First-principles data

Q: What does r2SCAN+rVV10 give for LaTe2 [P4/nmm, no. 129]?
A: The wavelength of the reflectance dip is 660 nm and the reflectance at the dip is 24 %.

Q: What does r²SCAN give for Hf2IrPd [Cmcm, no. 63]?
A: The wavelength of the reflectance dip is 410 nm and the reflectance at the dip is 39 %.

Task: estimate the r²SCAN result for NiGe2 [C2/m, no. 12].
Answer: wavelength of the reflectance dip 400 nm and reflectance at the dip 55 %

Q: What does r²SCAN give for Ca3IrN3 [P6_3/m, no. 176]?
A: The wavelength of the reflectance dip is 460 nm and the reflectance at the dip is 19 %.

Task: estimate the r²SCAN result for ScZrCoCu [F-43m, no. 216].
Answer: wavelength of the reflectance dip 430 nm and reflectance at the dip 37 %

Q: What does r2SCAN+rVV10 give for SrNiSb [P6_3/mmc, no. 194]?
A: The wavelength of the reflectance dip is 400 nm and the reflectance at the dip is 19 %.

Q: What does r²SCAN give for Ta2Nb5Sn [I4/mmm, no. 139]?
A: The wavelength of the reflectance dip is 400 nm and the reflectance at the dip is 47 %.

Q: What does r²SCAN give for ZrTaAu [P4/nmm, no. 129]?
A: The wavelength of the reflectance dip is 580 nm and the reflectance at the dip is 48 %.